DFT results

tetragonal BaGeIn2Pd (space group I4mm, #107) by r2SCAN meta-GGA -> mean Ba Bader volume 26.7 Å3, mean Pd Bader volume 24.6 Å3, mean In Bader volume 23.7 Å3, mean Ge Bader volume 26.4 Å3
Ti2Te3 (space group R-3c) by r2SCAN+rVV10 -> mean Ti Bader volume 11.6 Å3, mean Te Bader volume 35.3 Å3
Fe3Te2 (space group Ibam) by r2SCAN+rVV10 -> mean Fe Bader volume 12.4 Å3, mean Te Bader volume 33.0 Å3
orthorhombic Br5K2LiPb (space group Cmc21, #36) by r2SCAN+rVV10 -> mean K Bader volume 21.7 Å3, mean Li Bader volume 3.9 Å3, mean Pb Bader volume 25.3 Å3, mean Br Bader volume 41.5 Å3
ScPdZn2 (space group Fm-3m) by r2SCAN meta-GGA -> mean Sc Bader volume 10.8 Å3, mean Pd Bader volume 20.6 Å3, mean Zn Bader volume 15.2 Å3
orthorhombic ClH4Rb (space group Pmmn, #59) by r2SCAN meta-GGA -> mean Rb Bader volume 28.7 Å3, mean H Bader volume 9.0 Å3, mean Cl Bader volume 38.3 Å3
tetragonal Hf2NNbZr (space group P4/mmm, #123) by r2SCAN meta-GGA -> mean Hf Bader volume 17.1 Å3, mean Zr Bader volume 16.1 Å3, mean Nb Bader volume 26.9 Å3, mean N Bader volume 11.7 Å3
orthorhombic BaGa2Sr4 (space group Cmmm, #65) by r2SCAN meta-GGA -> mean Ba Bader volume 39.4 Å3, mean Sr Bader volume 35.6 Å3, mean Ga Bader volume 49.8 Å3
trigonal C2Fe2O7 (space group P321, #150) by r2SCAN+U -> mean Fe Bader volume 10.0 Å3, mean C Bader volume 3.3 Å3, mean O Bader volume 17.3 Å3
tetragonal Ga3La2Pt4Sc (space group P-4m2, #115) by r2SCAN meta-GGA -> mean La Bader volume 21.5 Å3, mean Sc Bader volume 11.2 Å3, mean Pt Bader volume 25.2 Å3, mean Ga Bader volume 15.2 Å3
K3TlCu2F9 (space group C2) by r2SCAN+U -> mean K Bader volume 19.2 Å3, mean Tl Bader volume 20.1 Å3, mean Cu Bader volume 8.9 Å3, mean F Bader volume 14.6 Å3
Cr6AlSn (space group R-3) by r2SCAN meta-GGA -> mean Cr Bader volume 14.6 Å3, mean Al Bader volume 15.0 Å3, mean Sn Bader volume 22.9 Å3